First-principles data

monoclinic Hg₃Se₂S in Cc, free carriers (electrons); HSE06 + spin-orbit coupling; thermoelectric power (TEP) at 900 K with doping of 1e+18 per cubic centimetre: -57 μV/K; thermoelectric power (TEP) at 900 K with doping of 1e+19 per cubic centimetre: -82 μV/K
rhombohedral LiGeP in R3m; HSE06; calculated energy band gap: 0.8 eV
monoclinic Rb₂Ra₂O₃ in C2/m; r²SCAN+rVV10; formation energy per atom: -1.9 eV/atom
tetragonal ordered Ba₀.₇₅Ca₀.₂₅Se in P4/mmm; r2SCAN; lowest optical-branch frequency at the BZ center (negative for an imaginary mode): 40.11 cm⁻¹; orientationally averaged electronic relative permittivity ε_r,∞: 4.847; directionally averaged long-wavelength refractive index: 2.202; birefringence Δn (n_e − n_o): 0.002
AlGaSb₂(001) with a Co₂Si overlayer; r²SCAN with HSE06 band edges (remark: this method failed a lab check: a barrier's change between two contacts on one III–V crystal; this method failed a lab check: a barrier's change between two nitrides or other such compounds on Si or Ge); barrier height Φ_Bn: 0.50 eV; barrier height Φ_Bp: 0.34 eV
tetragonal Li₄OCl₂ in I4/mmm; SevenNet-0 (machine-learned potential); G_VRH: 20.67 GPa; Hill-averaged Young's modulus: 52.88 GPa; C11: 65.72 GPa; C12: 19.26 GPa; C13: 29.13 GPa; C33: 76.03 GPa
trigonal HfMoS₃Te in P3m1, (0001) plane strained biaxially by +0.8%; rVV10; lowest optical-branch frequency at the BZ center (negative for an imaginary mode): 22.17 cm⁻¹
trigonal Zn₆S₅Se in P31m; PET-OMat-S (machine-learned potential); average lattice thermal conductivity at 300 K: 18.42 W/mK; κ_lat ⊥ c at 300 K: 17.87 W/mK; κ_L along the c axis at 300 K: 19.52 W/mK; directionally averaged lattice thermal conductivity at 300 K without isotope scattering: 19.45 W/mK
Ag2AlBSe4 in I-4; r2SCAN; hull distance: 37 meV/atom; atomisation energy per atom: 3.63 eV/atom; density: 5.41 g/cm^3
cubic NiRuAl₂ in Fm3̄m; r2SCAN; occupation n_3d per Ni atom: 8.9; occupied Ni 3d band centre relative to E_F: -2.66 eV; occupation n_4d per Ru atom: 7.8; occupied Ru 4d band centre relative to E_F: -2.95 eV; occupation n_3p per Al atom: 2.1; occupied Al 3p band centre relative to E_F: -4.67 eV
monoclinic K₂YbHgF₆ in C2; r2SCAN; electron spin polarisation at ε_F: -95 %
InSe2 in C2/m, holes; r²SCAN + spin-orbit coupling (remark: The undoped crystal's own electrons and holes change the coefficient by 10 μV/K or more up to 10¹⁸ per cm³ at 600 K and up to 10¹⁹ at 900 K, and the second set's often at heavier doping and lower temperature too. Those values, of which some even have their sign reversed, hang on the gap, and on giving electrons and holes the same relaxation time. r2SCAN usually makes a gap too narrow. HSE06 gives these bands a gap of 0.87 eV); thermoelectric power (TEP) at 300 K with doping of 1e+18 per cubic centimetre: 532 μV/K; thermoelectric power (TEP) at 300 K with doping of 1e+19 per cubic centimetre: 335 μV/K; thermoelectric power (TEP) at 300 K with doping of 1e+20 per cubic centimetre: 152 μV/K; thermoelectric power (TEP) at 300 K with doping of 1e+21 per cubic centimetre: 33 μV/K
hexagonal YZnGe in P6₃/mmc, free carriers (electrons); r²SCAN + spin-orbit coupling (remark: The undoped crystal's own electrons and holes change the coefficient by 10 μV/K or more up to 10²¹ per cm³ at 300 K, up to 10²¹ at 600 K and up to 10²¹ at 900 K, and the second set's often at heavier doping and lower temperature too. Those values hang on the overlap, and on giving electrons and holes the same relaxation time. r2SCAN can close a real gap. HSE06 gives these bands no gap); thermoelectric power (TEP) at 600 K with doping of 1e+18 per cubic centimetre: -13 μV/K; thermoelectric power (TEP) at 600 K with doping of 1e+19 per cubic centimetre: -13 μV/K; thermoelectric power (TEP) at 600 K with doping of 1e+20 per cubic centimetre: -13 μV/K; thermoelectric power (TEP) at 600 K with doping of 1e+21 per cubic centimetre: -10 μV/K
monoclinic Ta₂WMo₂Si₃ in C2/c, neutral molybdenum antisite on the silicon site (next to 4 Mo, 2 Si and 4 Ta), periodic cell with 32 atoms; PBEsol; near-Fermi-level density of states (DOS, window half-width ≈ 0.4 eV): 0.572 states/eV per atom
orthorhombic CsCuSe in Cmcm, -1.2% axial strain in the [100] direction; HSE06; lowest optical-branch frequency at the BZ center (negative for an imaginary mode): 23.63 cm⁻¹
normal spinel Mg₂SnO₄; r2SCAN; average on-site harmonic force constant for magnesium: 183 N/m; average on-site harmonic force constant for tin: 461 N/m; average on-site harmonic force constant for oxygen: 223 N/m
hexagonal Ba₃Mn₂TiO₉ in P6₃/mmc; r²SCAN+U; effective mass of electrons: 12.00 mₑ
orthorhombic Rb₂Co₃S₄ in Ibam, (110) facet, terminated by half a layer of Co, with 2 S and Rb beneath; r2SCAN; magnetization integrated within the sphere around each topmost Co atom: 2.26 μ_B
orthorhombic Sb₂O₃ in Pccn, tellurium-on-antimony substitution; r²SCAN with HSE06 band edges; ZPL for capture of a valence-band hole (initial charge state -3): 1.88 eV; d_FC (hole capture, initial charge state -3): 0.76 eV; ⟨ħω⟩ (h⁺ capture, initial q = -3): 46 meV; classical hole capture barrier (q = -3): 0.41 eV; emission peak energy for radiative hole capture in charge state -3: 1.12 eV; luminescence band width at 300 K for capture of a hole by the defect with charge -3: 0.52 eV
CuPt-ordered GaAs₀.₅P₀.₅ in R3m; r2SCAN; Ga-projected ⟨ω_ph⟩: 179 cm⁻¹; As-projected ⟨ω_ph⟩: 194 cm⁻¹; P-projected ⟨ω_ph⟩: 309 cm⁻¹
rhombohedral Nd₂Ga₂Te in R3̄m, (011̄8) facet; r2SCAN; WF: 3.8 eV
cubic AgNbO₃ in Pm3̄m, positive charge carriers (holes); r²SCAN + spin-orbit coupling; thermoelectric power (TEP) at 300 K with doping of 1e+18 per cubic centimetre: 692 μV/K; thermoelectric power (TEP) at 300 K with doping of 1e+19 per cubic centimetre: 495 μV/K; thermoelectric power (TEP) at 300 K with doping of 1e+20 per cubic centimetre: 303 μV/K; thermoelectric power (TEP) at 300 K with doping of 1e+21 per cubic centimetre: 160 μV/K
SrYNi2P2 in P-3m1; r2SCAN (remark: metallic, and in good metals electrons carry most of the heat); K/G: 1.88; longitudinal wave velocity: 5.76 km/s; S-wave velocity V_S: 3.21 km/s; average sound velocity: 3.57 km/s; Debye temperature: 404 K; lower limit of lattice thermal conductivity: 0.98 W/mK
monoclinic SrSnSiO₅ in C2/c; r2SCAN; atomic volume: 13 Å³ per atom
monoclinic MgGeSe₃ in Pm, bands: hse06, direction: fastest, kelvin: 300, field: 100, length: 50; ensemble Monte Carlo (on r²SCAN's valleys corrected by HSE06) (remark: with couplings borrowed from higher states); Monte Carlo electron mobility along the field: 230 cm²/(V s)
tetragonal ordered TaVSi₂Sb₀.₅P₁.₅ in I4mm; BEEF-vdW; near-Fermi-level density of states (DOS, window half-width ≈ 0.4 eV): 0.291 states/eV per atom; energy relative to the composition-weighted average of TaVSi₂Sb₂ and TaVSi₂P₂ in their P4mm forms: 82.48 meV/atom
α-Zn₂V₂O₇, gap: HSE06, wavelength: 589, thickness: 500; r²SCAN+rVV10 with independent particles and HSE06's gap, at long wavelengths; static refractive index in the independent-particle approximation: 2.07; Δn(ω→0) in the IPA: 0.131
orthorhombic Sr₂RuO₅ in Pnma, (100) facet; r2SCAN; surface energy per unit area: 0.7 J m⁻²
MnPb2 in I4/mcm, +1.5% shear strain between [110] and [001]; MS1; near-Fermi-level density of states (DOS, window half-width ≈ 0.2 eV): 0.545 states/eV per atom; maximum local spin moment: 4.025 μ_B
monoclinic ordered AgGaTe₀.₅S₁.₅ in C2; r2SCAN; elastic constant C46: -3.8 GPa
orthorhombic ZnMnS₂ in Pna2₁; HSE06; magnetization M: 0.0 μ_B/atom
CaY2Ge4O12 in Cmme; r2SCAN; band gap E_g neglecting spin-orbit coupling (r2SCAN): 4.10 eV